Q: What does r2SCAN meta-GGA give for InMg5Sc2 (Amm2)?
A: The width of hyperbolic range is 0.00 eV and the mean interband ε2 from 800 to 2500 nm is 38.

Q: What does r2SCAN meta-GGA give for Hf2Al6Ge (C2/m)?
A: The width of hyperbolic range is 0.00 eV and the mean interband ε2 from 800 to 2500 nm is 53.